First-principles data

Ba5Pd2Ga (space group I4/mcm) was studied in DFT (r2SCAN), where its cell volume (32 atoms) equals 1181 Å³.